Calculations on tetragonal CaCuGe in P4/nmm, No. 129 with DFT-HSE06 yield a density of states within about 0.2 eV of the Fermi energy of 0.414 states/eV per atom.

Calculations on orthorhombic RhNiCuAl in Pmmm, No. 47 with DFT-HSE06 yield a density of states within about 0.2 eV of the Fermi energy of 0.223 states/eV per atom and a mean carrier speed at the Fermi energy of 6.678 10⁵ m/s.

With TASK, we obtain for hexagonal Ti6PtAl2 in P-62m, No. 189 (same cell size and shape as Hf6PtAl2) a density of states within about 0.2 eV of the Fermi energy of 1.006 states/eV per atom.

Calculations on Co2Ga2Se5 in P-3m1 with rVV10 (remark: doubtful) yield a density of states within about 0.2 eV of the Fermi energy of 0.277 states/eV per atom.

Calculations on tetragonal Sc4AsTe4 in I4/m, No. 87 with DFT-r2SCAN yield a density of states within about 0.2 eV of the Fermi energy of 0.400 states/eV per atom.

Calculations on tetragonal Ta5W4Mo in P4/mmm, No. 123 (under uniaxial strain of -1.5% in the [110] direction) with WC yield a density of states within about 0.2 eV of the Fermi energy of 0.678 states/eV per atom.

Calculations on the (001) surface of Ca2ScO3 in Immm (4.9 Å film) with MS0 yield a density of states within about 0.2 eV of the Fermi energy of 0.361 states/eV per atom.

With OFR2, we obtain for monoclinic Ta5Mo in C2/m, No. 12 a density of states within about 0.2 eV of the Fermi energy of 1.057 states/eV per atom.

With r2SCAN+rVV10, we obtain for hexagonal Zr3PdNiCuAl3 in P-6, No. 174 (-0.75% equibiaxial strain in (11-20)) a density of states within about 0.2 eV of the Fermi energy of 0.525 states/eV per atom, a strain energy of 1.294 meV per atom and a mean in-plane normal stress in the tension-positive convention of -1.745 GPa.

Calculations on trigonal ScHf2N3 in P-3m1, No. 164 with r2SCAN+SOC yield a density of states within about 0.2 eV of the Fermi energy of 0.248 states/eV per atom.

Calculations on tetragonal TiNbGa2As2 in P4mm, No. 99 (same cell size and shape as TiNbSi2As2) with HISS yield a density of states within about 0.2 eV of the Fermi energy of 0.338 states/eV per atom.

With DFT-PBEsol, we obtain for cubic Hf3NbN in Pm-3m, No. 221 a density of states within about 0.2 eV of the Fermi energy of 0.542 states/eV per atom, a GH of 96.21 GPa, a Young's modulus (Voigt–Reuss–Hill average) of 244.3 GPa, a single-crystal elastic constant C11 of 281.8 GPa, a single-crystal elastic constant C12 of 123.9 GPa and a single-crystal elastic constant C44 of 109.8 GPa.